| Crystal | Space group | Case | Functional | Remark | Calculated Eg [eV] | observed |
|---|---|---|---|---|---|---|
| hexagonal Ag7AuAl8O16 | P-6m2, hexagonal | - | HSE06 hybrid DFT | - | 2.42 | - |
| double perovskite Ba2LuSbO6 | - | - | HSE06 hybrid DFT | - | 5.41 | - |
| tetragonal Ru2Al3 | I4/mmm, tetragonal | +0.75% uniaxial strain parallel to [100] | HSE06 hybrid DFT | - | 0.00 | - |
| Be2C | Fm-3m | - | GW (G₀W₀@r²SCAN) | - | 2.22 | - |
| rock-salt indium(III) arsenide | - | (001)-plane biaxial strain: -2% | HSE06 hybrid DFT | - | 0.00 | unstrained InAs (F-43m): band gap = 0.35 eV (300 K) |
| orthorhombic BaCaCdAs2 | Cmc21, orthorhombic | - | r2SCAN meta-GGA | - | 1.11 | - |
| monoclinic LuInSe2 | Cm, monoclinic | - | HSE06 hybrid DFT | - | 1.07 | - |
| ScGa3Se2Te4 | R3m | - | HSE06 hybrid DFT | - | 0.00 | - |
| cubic In3GaO6 | Ia-3, cubic | - | HSE06 hybrid DFT | - | 2.79 | - |
| AlInWO6 | P312 | -1% biaxial strain in the (10-10) plane | HSE06 hybrid DFT | - | 3.70 | - |
| tetragonal NaLiCa4Sb2O2 | P-4m2, tetragonal | - | HSE06 hybrid DFT | - | 1.77 | - |
| monoclinic InSbTe2 | C2/m, monoclinic | P = 2 GPa | DFT-LDA | doubtful: the gap is so narrow that the bands may be crossed or inverted | 0.12 | - |
| monoclinic SrCa3Co | P21/m, monoclinic | - | r2SCAN meta-GGA | - | 0.00 | - |
| cubic Pd (palladium) | Fm-3m, cubic | - | HSE06 hybrid DFT | - | 0.00 | band gap = 0 eV (a metal, no gap) |
| rhombohedral Sr3MoO6 | R-3, rhombohedral | - | HSE06 hybrid DFT | - | 3.92 | - |
| HfTiN2O | I4mm | -1.6% biaxial strain in the (110) plane | HSE12 | - | 2.34 | - |
| trigonal Hg5ZnS2Te4 | P3m1, trigonal | - | HSE06 hybrid DFT | - | 0.00 | - |
| cubic MgPt6Cu | Fm-3m, cubic | - | r2SCAN meta-GGA | - | 0.00 | - |
| rhombohedral CaMoF6 | R-3, rhombohedral | - | r²SCAN+U | - | 1.91 | - |
| trigonal CaAl2C2 | P-3m1, trigonal | - | an optimally tuned hybrid | - | 1.65 | - |
| orthorhombic TaVGe | Fmmm, orthorhombic | - | PBEsol+DMFT | - | 0.00 | - |
| tetragonal Ge3SnSe2Te2 | P4mm, tetragonal | - | HSE06 hybrid DFT | - | 0.63 | - |
| tetragonal Ca3Al2Hf2SiO12 | I-42d, tetragonal | - | HSE06 hybrid DFT | - | 6.43 | - |
| tetragonal Pb3Sn2SSe4 | I4/mmm, tetragonal | (100) surface, 6.4 Å thick film | HSEsol | - | 0.00 | - |